Simulation summary

When rhombohedral InGaSbAs [R3m] is calculated with revPBE, the conventional cell volume (hexagonal axes, 12 atoms) is 368.6 Å³.

When rhombohedral Pd₃Se₂ [R32] is calculated with vdW-DF, the unit cell volume (hexagonal axes, 15 atoms) is 315.6 Å³.

When BaTiSi2O7 [P4bm] is calculated with r2SCAN, the unit cell volume is 615.6 Å³ and the number of atoms in the cell is 44.

We ran MS0 on hexagonal Y₂ZrAl₆ [P6/mmm] and found that its volume of the conventional unit cell (9 atoms) is 178.8 Å³.